compound & symmetry & method & remark & result \\
\hline
TbCuSi2 & Cmcm & r²SCAN & - & unit cell volume (16 atoms) 269.3 Å³ \\
TiNbZn & Cm, #8 & r²SCAN & - & volume of the unit cell (Z = 6) 296.3 Å³ \\
Mg$_2$Zn$_{16}$P$_6$Se$_9$ & C222, #21 & r2SCAN+rVV10 & - & volume of the conventional unit cell (132 atoms) 2728 Å³ \\
AlZnInO$_4$ & R3m, #160 & PET-MAD-S 1.6 (machine-learned potential) & - & unit-cell volume (hexagonal axes) 234.6 Å³; number of formula units Z 3 \\
LiCo$_2$B$_2$ & I4/mmm, #139 & r²SCAN & - & unit-cell volume (10 atoms) 91.60 Å³ \\
SrFe$_2$N$_3$ & P2$_1$/c, #14 & r²SCAN & - & volume of the conventional unit cell (Z = 4) 359.0 Å³; volume per atom 14.96 Å³ \\
Ti$_4$CuAlN$_2$ & P-6m2, #187 & PBEsol & - & cell volume V (Z = 1) 100.0 Å³ \\
PbFCl-type ZrOS & - & PBE & - & unit cell volume (6 atoms) 83.34 Å³ \\
Ba$_3$FeWN$_5$ & P-1, #2 & r²SCAN & - & volume of the unit cell 369.8 Å³; number of atoms in the cell 20 \\
PbHfLaNaO6 & F-43m & PBE & - & conventional cell volume (Z = 4) 579.9 Å³; volume per atom 14.50 Å³ \\
Ni4CuSn5 & P4/m & vdW-DF & - & unit-cell volume (Z = 1) 187.0 Å³; volume per atom 18.70 Å³ \\
Y$_3$HfBi$_5$ & P6$_3$/mcm, #193 & r2SCAN+rVV10 & - & conventional cell volume 497.2 Å³; number of atoms in the cell 18 \\
SnWO5 & Pmc21 & MACE-MPA-0 (machine-learned potential) & doubtful & unit cell volume (14 atoms) 195.1 Å³ \\
BeBrCl & Ima2, #46 & HSE06 & - & cell volume V 381.4 Å³; number of formula units Z 4 \\
EuRuAs & P4/nmm, #129 & HSE06+D3(BJ) & - & unit cell volume 119.3 Å³; number of formula units Z 2 \\
PbCaZr$_2$O$_6$ & P4/mmm, #123 & r2SCAN+rVV10 & - & conventional cell volume 140.3 Å³; number of atoms in the cell 10 \\